First-principles data

| Crystal | Space group | Method | Site-resolved magnetic moment (Cr) [μB] |
|---|---|---|---|
| Ni2CrSnO6 | R3 | r2SCAN+U | 2.29 |